Free carriers (electrons) in monoclinic Sb2Se3 (C2/m, No. 12) was studied in HSE06 + spin-orbit coupling, where its Seebeck coefficient at 900 K (doping 1e+18 per cm³) equals -416 μV/K, its Seebeck coefficient at 900 K (doping 1e+19 per cm³) equals -399 μV/K, its Seebeck coefficient at 900 K (doping 1e+20 per cm³) equals -220 μV/K and its Seebeck coefficient at 900 K (doping 1e+21 per cm³) equals -64 μV/K.
Within r2SCAN with hybrid band edges, a GaN channel with an AlTmO3 dielectric (remark: a learned potential made the glass; 4f levels left out) is found to have a hole barrier of 1.32 eV.
Within DFT-r2SCAN, the 193Ir Mössbauer spectrum of orthorhombic Ir5In3 (Cmmm, No. 65) is found to have a mean isomer shift against Ir metal of -0.94 mm/s.
monoclinic La4ZnC (C2/c, No. 15) was studied in DFT-r2SCAN, where its formation energy equals -0.14 eV/atom.